Calculated properties

With r2SCAN+rVV10, we obtain for CoTaTe2 (space group #14) an elastic constant (C46) of -18.9 GPa. With r2SCAN+rVV10, we obtain for Ag2CdSSiTe3 (space group #8) an elastic constant (C11) of 68.9 GPa, an elastic constant (C12) of 30.6 GPa, an elastic constant (C13) of 40.4 GPa, an elastic constant (C22) of 75.1 GPa, an elastic constant (C23) of 41.5 GPa and an elastic constant (C33) of 57.3 GPa. With r2SCAN, we obtain for BiO6TeY (space group #163) an elastic constant (C11) of 253 GPa, an elastic constant (C12) of 124 GPa, an elastic constant (C13) of 91.4 GPa, an elastic constant (C33) of 129 GPa, an elastic constant (C44) of 69.8 GPa and an elastic constant (C15) of 12.0 GPa. With r2SCAN, we obtain for Ba2BiLaO6 (space group #14) an elastic constant (C46) of 3.9 GPa. With r2SCAN, we obtain for LiMoO2(AsO4) (space group Pna21) an elastic constant (C44) of 54.0 GPa, an elastic constant (C55) of 55.6 GPa and an elastic constant (C66) of 54.2 GPa. With r2SCAN+rVV10, we obtain for Al(HPO4)(H2PO4)·H2O (space group #14) an elastic constant (C11) of 89.5 GPa, an elastic constant (C12) of 25.1 GPa, an elastic constant (C13) of 18.8 GPa, an elastic constant (C22) of 97.6 GPa, an elastic constant (C23) of 48.1 GPa and an elastic constant (C33) of 141 GPa. With r2SCAN, we obtain for B-O5V2 an elastic constant (C44) of 41.8 GPa, an elastic constant (C55) of 69.2 GPa, an elastic constant (C66) of 73.0 GPa, an elastic constant (C15) of -38.2 GPa, an elastic constant (C25) of -0.5 GPa and an elastic constant (C35) of -14.5 GPa. With r2SCAN, we obtain for CaPRu2Si (space group #107) an elastic constant (C11) of 273 GPa, an elastic constant (C12) of 108 GPa, an elastic constant (C13) of 72.8 GPa, an elastic constant (C33) of 155 GPa, an elastic constant (C44) of 75.4 GPa and an elastic constant (C66) of 136 GPa. With r2SCAN, we obtain for Rh3Se8 (space group R-3) an elastic constant (C15) of 0.4 GPa. Calculations on BiO24P6Ta3 (space group #146) with r2SCAN yield an elastic constant (C11) of 108 GPa, an elastic constant (C12) of 30.0 GPa, an elastic constant (C13) of 43.8 GPa, an elastic constant (C33) of 74.6 GPa, an elastic constant (C44) of 48.8 GPa and an elastic constant (C14) of -16.3 GPa. Calculations on Au2Se4SiSr (space group #23) with r2SCAN+rVV10 yield an elastic constant (C44) of 6.6 GPa, an elastic constant (C55) of 15.9 GPa and an elastic constant (C66) of 8.6 GPa. Calculations on P2Pd7Te (space group #139) with r2SCAN yield an elastic constant (C11) of 208 GPa, an elastic constant (C12) of 159 GPa, an elastic constant (C13) of 111 GPa, an elastic constant (C33) of 204 GPa, an elastic constant (C44) of 33.3 GPa and an elastic constant (C66) of 12.1 GPa. With r2SCAN, we obtain for Fe3Ni2Pt4 (space group #12) an elastic constant (C44) of 127 GPa, an elastic constant (C55) of 70.5 GPa, an elastic constant (C66) of 98.3 GPa, an elastic constant (C15) of 34.7 GPa, an elastic constant (C25) of 9.2 GPa and an elastic constant (C35) of -19.6 GPa. Calculations on BaVTeO6 (space group P-31c) with r2SCAN yield an elastic constant (C11) of 219 GPa, an elastic constant (C12) of 110 GPa, an elastic constant (C13) of 49.7 GPa, an elastic constant (C33) of 107 GPa, an elastic constant (C44) of 33.1 GPa and an elastic constant (C15) of 18.3 GPa. Calculations on NiTa2Zn3 (space group #194) with r2SCAN yield an elastic constant (C11) of 317 GPa, an elastic constant (C12) of 115 GPa, an elastic constant (C13) of 118 GPa, an elastic constant (C33) of 302 GPa and an elastic constant (C44) of 110 GPa. With r2SCAN, we obtain for Hf2NiSb (space group P21/m) an elastic constant (C46) of 19.1 GPa. With r2SCAN, we obtain for Ca2CuNi2 (space group #71) an elastic constant (C11) of 129 GPa, an elastic constant (C12) of 68.1 GPa, an elastic constant (C13) of 32.2 GPa, an elastic constant (C22) of 115 GPa, an elastic constant (C23) of 41.3 GPa and an elastic constant (C33) of 105 GPa. Calculations on AsCrNi (space group #189) with r2SCAN yield an elastic constant (C11) of 231 GPa, an elastic constant (C12) of 93.5 GPa, an elastic constant (C13) of 98.3 GPa, an elastic constant (C33) of 204 GPa and an elastic constant (C44) of 73.1 GPa. With r2SCAN, we obtain for B2CuY2 (space group #65) an elastic constant (C11) of 265 GPa, an elastic constant (C12) of 55.7 GPa, an elastic constant (C13) of 27.6 GPa, an elastic constant (C22) of 127 GPa, an elastic constant (C23) of 84.1 GPa and an elastic constant (C33) of 172 GPa. Calculations on Ba3InMg (space group #63) with r2SCAN yield an elastic constant (C44) of 10.1 GPa, an elastic constant (C55) of 8.8 GPa and an elastic constant (C66) of 10.0 GPa. With r2SCAN, we obtain for B24CMg2 (space group #118) an elastic constant (C11) of 523 GPa, an elastic constant (C12) of 76.6 GPa, an elastic constant (C13) of 56.9 GPa, an elastic constant (C33) of 511 GPa, an elastic constant (C44) of 200 GPa and an elastic constant (C66) of 186 GPa. With r2SCAN, we obtain for MoRu5Zr6 (space group #65) an elastic constant (C44) of 63.7 GPa, an elastic constant (C55) of 64.5 GPa and an elastic constant (C66) of 128 GPa. Calculations on YbBeF4 (space group P21/c) with r2SCAN yield an elastic constant (C46) of -7.1 GPa. Calculations on LiSe6Ti3 (space group #164) with r2SCAN+rVV10 yield an elastic constant (C11) of 112 GPa, an elastic constant (C13) of 14.1 GPa, an elastic constant (C33) of 55.0 GPa, an elastic constant (C44) of 17.5 GPa and an elastic constant (C14) of 3.9 GPa.